DFT results

Compound  Symmetry  Case  Functional  Result
tetragonal SnTa2  I4/mmm  -  r2SCAN  volume per atom 19.0 Å^3/atom
Sm2O3  Ia-3  -  r2SCAN  minimum samarium–oxygen bond distance d_min 2.32 Å
orthorhombic Cu2SiSeS2  Imm2  hydrogen interstitial, at the chemical potential limit most favorable to the defect  r2SCAN with HSE06 band edges  E_form (E_F at midgap) 1.75 eV
orthorhombic Y2CaOTe3  Imm2  -  HSE06  computed E_g^dir 2.05 eV; computed band gap including spin-orbit coupling 1.80 eV